Computed values

According to r²SCAN, a complex of a Zn atom occupying a Ga lattice site and a Mn atom occupying a Ga lattice site in gallium nitride (GaN) has a binding energy of the complex for Mn_{Ga}^{+2} + Zn_{Ga}^{-1} -> (Mn_{Ga}–Zn_{Ga})^{+1} (positive = bound) of 1.06 eV, a binding energy of the complex for Mn_{Ga}^{+1} + Zn_{Ga}^{-1} -> (Mn_{Ga}–Zn_{Ga})^{0} (positive = bound) of 0.63 eV, a binding energy of the complex for Mn_{Ga}^{0} + Zn_{Ga}^{-1} -> (Mn_{Ga}–Zn_{Ga})^{-1} (positive = bound) of 0.19 eV and a binding energy of the complex for Mn_{Ga}^{-1} + Zn_{Ga}^{-1} -> (Mn_{Ga}–Zn_{Ga})^{-2} (positive = bound) of -0.48 eV.
According to r²SCAN, La3IrIn in Cmmm has an unscreened Drude plasma energy of 2.55 eV, a smallest eigenvalue of the unscreened plasma frequency tensor of 1.92 eV, a lowest volume plasmon energy E_p of 10.95 eV, a −ε_1/ε_2 at 633 nm of 0.03, a total solar absorptance of an opaque surface of 43 % and a T_vis of a 10 nm film of 27 %.
According to LDA, the (10-10) face of MgPd3Cu2 intermetallic in P-3m1, trigonal (d_slab = 3.7 Å) (remark: doubtful) has a N(E) within ~0.2 eV of E_F of 0.362 states/eV per atom.
According to r²SCAN, CdGd2In2LaMg3 in Amm2, orthorhombic has a ρλ product along the least favorable axis of 97.7 ×10⁻¹⁶ Ω m².
According to r²SCAN, H2O2PRb in Pnma, orthorhombic has a C11 of 21.1 GPa, a C12 of 16.2 GPa, a C13 of 7.6 GPa, a C22 of 43.9 GPa, a C23 of 10.4 GPa and a C33 of 20.2 GPa.
According to r²SCAN, zinc lead sulfide (ZnPb2S3) in Immm, orthorhombic (remark: without LO-TO splitting) has an ω_max(Γ) of 254 cm-1.
According to r²SCAN, Sc4Rh3Au intermetallic in P4/mmm, tetragonal has a bulk modulus of 139 GPa.
At the r²SCAN level, titanium vanadium selenide (Ti5VSe10) in P-1, triclinic shows a net magnetization of 0.00 μ_B/atom.